Simulation summary

Compound; Theory; Electron barrier from the first layer into the second [eV]; Hole barrier from the first layer into the second [eV]; Computed first layer's gap [eV]; Computed second layer's gap [eV]
Ga0.5In0.5As/Ga0.25In0.75P heterojunction grown on In0.25Al0.75As(001); HSE06+SOC; 0.311; 0.530; 0.727; 1.57